Simulation summary

Q: What does DFT-r2SCAN give for intermetallic LaPdGa<sub>5</sub> in No. 123?
A: The number of electrons in occupied 5d states per La atom is 2.6, the E<sub>F</sub>-referenced center of mass of the occupied La 5d partial DOS is -2.91 eV, the number of electrons in occupied 4f states per La atom is 0.2, the E<sub>F</sub>-referenced center of mass of the occupied La 4f partial DOS is -1.40 eV, the number of electrons in occupied 4d states per Pd atom is 9.2 and the E<sub>F</sub>-referenced center of mass of the occupied Pd 4d partial DOS is -4.18 eV.

Task: estimate the DFT-r2SCAN result for tetragonal Sc₂Co₅ZnB₂ in P4/mbm.
Answer: number of electrons in occupied 2p states per B atom 2.8 and E<sub>F</sub>-referenced center of mass of the occupied B 2p partial DOS -3.89 eV

Q: What does r2SCAN+rVV10 give for Na<sub>3</sub>Cr<sub>2</sub>SbTe<sub>6</sub> in No. 12?
A: The number of electrons in occupied 3d states per Cr atom is 4.8, the barycentre of the filled part of the Cr 3d band referenced to the valence band edge E<sub>v</sub> is -2.37 eV, the number of electrons in occupied 5s states per Sb atom is 1.9, the barycentre of the filled part of the Sb 5s band referenced to the valence band edge E<sub>v</sub> is -8.77 eV, the number of electrons in occupied 5p states per Sb atom is 2.6 and the number of electrons in occupied 5s states per Te atom is 1.8.

Task: estimate the DFT-r2SCAN result for Ac(HF)(BF<sub>4</sub>)<sub>2</sub>F in No. 11.
Answer: number of electrons in occupied 1s states per H atom 0.3, barycentre of the filled part of the H 1s band referenced to the valence band edge E<sub>v</sub> -5.74 eV, number of electrons in occupied 2p states per F atom 5.5 and barycentre of the filled part of the F 2p band referenced to the valence band edge E<sub>v</sub> -2.02 eV

Q: What does DFT-r2SCAN give for Ba<sub>2</sub>NdSbO<sub>6</sub> in No. 225?
A: The number of electrons in occupied 5p states per Ba atom is 5.9, the barycentre of the filled part of the Ba 5p band referenced to the valence band edge E<sub>v</sub> is -10.98 eV, the number of electrons in occupied 5d states per Nd atom is 1.5, the barycentre of the filled part of the Nd 5d band referenced to the valence band edge E<sub>v</sub> is -2.36 eV, the number of electrons in occupied 5s states per Sb atom is 0.7 and the barycentre of the filled part of the Sb 5s band referenced to the valence band edge E<sub>v</sub> is -7.01 eV.

Task: estimate the DFT-r2SCAN result for CuTiVS<sub>4</sub> (copper titanium vanadium sulfide) in No. 51.
Answer: number of electrons in occupied 3d states per Cu atom 9.6, E<sub>F</sub>-referenced center of mass of the occupied Cu 3d partial DOS -2.48 eV, number of electrons in occupied 3d states per Ti atom 2.6, E<sub>F</sub>-referenced center of mass of the occupied Ti 3d partial DOS -3.46 eV, number of electrons in occupied 3d states per V atom 3.7 and E<sub>F</sub>-referenced center of mass of the occupied V 3d partial DOS -2.20 eV

Q: What does DFT-r2SCAN give for intermetallic MnPt<sub>5</sub>Bi in No. 123?
A: The number of electrons in occupied 6p states per Bi atom is 3.1 and the E<sub>F</sub>-referenced center of mass of the occupied Bi 6p partial DOS is -4.05 eV.

Task: estimate the DFT-r2SCAN result for Bi2WO6 in Pca21.
Answer: number of electrons in occupied 6s states per Bi atom 1.8, barycentre of the filled part of the Bi 6s band referenced to the valence band edge E<sub>v</sub> -7.89 eV, number of electrons in occupied 6p states per Bi atom 1.3, barycentre of the filled part of the Bi 6p band referenced to the valence band edge E<sub>v</sub> -3.30 eV, number of electrons in occupied 5d states per W atom 3.1 and barycentre of the filled part of the W 5d band referenced to the valence band edge E<sub>v</sub> -4.51 eV

Q: What does r2SCAN+U give for Sr<sub>2</sub>UZrO<sub>6</sub> (strontium uranium zirconium oxide) in No. 14?
A: The number of electrons in occupied 6d states per U atom is 1.5, the barycentre of the filled part of the U 6d band referenced to the valence band edge E<sub>v</sub> is -5.20 eV, the number of electrons in occupied 5f states per U atom is 2.8, the barycentre of the filled part of the U 5f band referenced to the valence band edge E<sub>v</sub> is -1.36 eV, the number of electrons in occupied 4d states per Zr atom is 1.8 and the barycentre of the filled part of the Zr 4d band referenced to the valence band edge E<sub>v</sub> is -5.34 eV.

Q: What does DFT-r2SCAN give for intermetallic Sc<sub>4</sub>PtGa<sub>12</sub> in No. 229?
A: The number of electrons in occupied 4p states per Ga atom is 2.2 and the E<sub>F</sub>-referenced center of mass of the occupied Ga 4p partial DOS is -3.98 eV.

Q: What does r2SCAN+rVV10 give for Cs<sub>8</sub>Au<sub>3</sub>I<sub>4</sub> (cesium gold iodide) in No. 12?
A: The number of electrons in occupied 5p states per Cs atom is 6.0, the barycentre of the filled part of the Cs 5p band referenced to the valence band edge E<sub>v</sub> is -10.58 eV, the number of electrons in occupied 5d states per Au atom is 10, the barycentre of the filled part of the Au 5d band referenced to the valence band edge E<sub>v</sub> is -4.05 eV, the number of electrons in occupied 5p states per I atom is 5.7 and the barycentre of the filled part of the I 5p band referenced to the valence band edge E<sub>v</sub> is -4.14 eV.

Task: estimate the DFT-r2SCAN result for Sc4Ta2Al3C3 in C2/c.
Answer: number of electrons in occupied 3d states per Sc atom 1.8, E<sub>F</sub>-referenced center of mass of the occupied Sc 3d partial DOS -2.12 eV, number of electrons in occupied 5d states per Ta atom 3.8, E<sub>F</sub>-referenced center of mass of the occupied Ta 5d partial DOS -2.89 eV, number of electrons in occupied 3p states per Al atom 2.4 and E<sub>F</sub>-referenced center of mass of the occupied Al 3p partial DOS -2.33 eV

Q: What does DFT-r2SCAN give for Sr<sub>2</sub>PaO<sub>4</sub> (strontium protactinium oxide) in No. 55?
A: The number of electrons in occupied 6d states per Pa atom is 1.5, the barycentre of the filled part of the Pa 6d band referenced to the valence band edge E<sub>v</sub> is -6.10 eV, the number of electrons in occupied 5f states per Pa atom is 1.8, the barycentre of the filled part of the Pa 5f band referenced to the valence band edge E<sub>v</sub> is -2.45 eV, the number of electrons in occupied 2p states per O atom is 5.0 and the barycentre of the filled part of the O 2p band referenced to the valence band edge E<sub>v</sub> is -5.31 eV.

Q: What does DFT-r2SCAN give for Ni<sub>2</sub>Pt<sub>6</sub>B (nickel platinum boride) in No. 225?
A: The number of electrons in occupied 3d states per Ni atom is 8.6, the E<sub>F</sub>-referenced center of mass of the occupied Ni 3d partial DOS is -2.06 eV, the number of electrons in occupied 5d states per Pt atom is 9.0, the E<sub>F</sub>-referenced center of mass of the occupied Pt 5d partial DOS is -3.48 eV, the number of electrons in occupied 2p states per B atom is 2.6 and the E<sub>F</sub>-referenced center of mass of the occupied B 2p partial DOS is -6.14 eV.

Q: What does r2SCAN+U give for Na2CeCo3F12 in R-3m?
A: The number of electrons in occupied 5d states per Ce atom is 1.2, the barycentre of the filled part of the Ce 5d band referenced to the valence band edge E<sub>v</sub> is -4.20 eV, the number of electrons in occupied 4f states per Ce atom is 0.8, the barycentre of the filled part of the Ce 4f band referenced to the valence band edge E<sub>v</sub> is -3.10 eV, the number of electrons in occupied 3d states per Co atom is 7.1 and the barycentre of the filled part of the Co 3d band referenced to the valence band edge E<sub>v</sub> is -2.45 eV.

Task: estimate the DFT-r2SCAN result for MgZrTeO<sub>6</sub> in No. 163.
Answer: number of electrons in occupied 4d states per Zr atom 1.7, barycentre of the filled part of the Zr 4d band referenced to the valence band edge E<sub>v</sub> -3.08 eV, number of electrons in occupied 5s states per Te atom 0.7, barycentre of the filled part of the Te 5s band referenced to the valence band edge E<sub>v</sub> -9.03 eV, number of electrons in occupied 5p states per Te atom 1.2 and barycentre of the filled part of the Te 5p band referenced to the valence band edge E<sub>v</sub> -5.21 eV